Calculated properties

According to DFT-PBE, cubic ReO₃ (space group No. 221) (uniaxial [110] strain of -0.75%) has a mean magnitude of the group velocity on the Fermi surface of 8.706 10⁵ m/s.
At the DFT-PBEsol level, InSbNAs (space group No. 156) (cell parameters taken from InGaNAs) (remark: doubtful) shows a mean magnitude of the group velocity on the Fermi surface of 6.007 10⁵ m/s.
At the WC level, TaAl (space group Pm-3m) (remark: doubtful) shows a mean magnitude of the group velocity on the Fermi surface of 4.632 10⁵ m/s.
At the DFT-PBEsol level, Ga₂Ni (space group No. 164) (cell parameters taken from NiAl₂) (remark: doubtful) shows a mean magnitude of the group velocity on the Fermi surface of 6.293 10⁵ m/s.